DFT results

Calculations on RbPuTiBr6 (No. 9) with r2SCAN+U+rVV10 yield an E_f of -1.77 eV/atom.
With DFT (r2SCAN), we obtain for BaBi2Ga2O7 (No. 5) an E_f of -1.93 eV/atom.
With DFT-PBEsol, we obtain for NaTlO2 (No. 160) an E_f of -1.10 eV/atom.
With r2SCAN+rVV10, we obtain for RbGdMnS3 (Cmcm) an E_f of -1.78 eV/atom.
With DFT (r2SCAN), we obtain for Fe3Ni (No. 123) an E_f of -0.04 eV/atom.
Calculations on CsRbAu6Se4 (Cm) with SevenNet-l3i5 (machine-learned potential) yield an E_f of -0.32 eV/atom.
Calculations on Pt2TaO6 (No. 136) with DFT (r2SCAN) yield an E_f of -1.45 eV/atom.
With r2SCAN+rVV10, we obtain for LaMg2Bi2 (Cmcm) an E_f of -0.61 eV/atom.
Calculations on Cs3ScS3 (No. 12) with r2SCAN+rVV10 yield an E_f of -1.73 eV/atom.
With DFT-PBE, we obtain for RbCoF3 (Pm-3m) an E_f of -2.17 eV/atom.
With DFT (r2SCAN), we obtain for V6CrGe (No. 200) an E_f of -0.18 eV/atom.
Calculations on La4CoSn2 (I4/mmm) with DFT (r2SCAN) yield an E_f of -0.60 eV/atom.